Calculated properties

r²SCAN+rVV10 run on Sr3Si0.5Ge0.5O (space group Pnma), chemically disordered alloy finished: enthalpy of mixing = 0.0 meV atom⁻¹, symmetric Margules parameter W = 0.000 eV per shared site, mass per unit volume = 4.31 g/cm^3, departure of the cell volume from Vegard's law (positive if larger) = 0.0 %
r²SCAN run on V3Ge0.5Al0.5 (space group Pm-3n), chemically disordered alloy finished: enthalpy of mixing = 2.1 meV atom⁻¹, symmetric Margules parameter W = 0.033 eV per shared site, net spin moment ms = 0.00 μB per atom, mass per unit volume = 6.14 g/cm^3, departure of the cell volume from Vegard's law (positive if larger) = -0.2 %
r²SCAN run on Ta0.75Nb0.25ON (space group P21/c), random alloy finished: enthalpy of mixing = 0.1 meV atom⁻¹, symmetric Margules parameter W = 0.001 eV per shared site, mass per unit volume = 9.79 g/cm^3, departure of the cell volume from Vegard's law (positive if larger) = 0.0 %
r²SCAN run on CuGa0.5Al0.5Se2 (space group I-42d), chemically disordered alloy finished: enthalpy of mixing = 0.7 meV atom⁻¹, symmetric Margules parameter W = 0.012 eV per shared site, mass per unit volume = 5.16 g/cm^3, departure of the cell volume from Vegard's law (positive if larger) = 0.0 %
r²SCAN+U run on Ni0.75Zn0.25Cr2O4 (space group Fd-3m), chemically disordered alloy finished: enthalpy of mixing = 0.7 meV atom⁻¹, symmetric Margules parameter W = 0.028 eV per shared site, mass per unit volume = 5.25 g/cm^3, departure of the cell volume from Vegard's law (positive if larger) = 0.1 %
r²SCAN+U run on Sr2V0.625Ti0.375O4 (space group I4/mmm), chemically disordered alloy finished: enthalpy of mixing = -1.8 meV atom⁻¹, symmetric Margules parameter W = -0.052 eV per shared site, net spin moment ms = 0.00 μB per atom, mass per unit volume = 5.10 g/cm^3, departure of the cell volume from Vegard's law (positive if larger) = -0.1 %
r²SCAN run on Cu2Ti0.25La0.75In (space group Fm-3m), random alloy finished: enthalpy of mixing = 4.9 meV atom⁻¹, symmetric Margules parameter W = 0.105 eV per shared site, mass per unit volume = 7.82 g/cm^3, departure of the cell volume from Vegard's law (positive if larger) = 1.6 %
r²SCAN run on Mg0.267Sc0.733S (space group Fm-3m), chemically disordered alloy finished: enthalpy of mixing = 33.1 meV atom⁻¹, symmetric Margules parameter W = 0.339 eV per shared site, mass per unit volume = 3.35 g/cm^3, departure of the cell volume from Vegard's law (positive if larger) = 0.4 %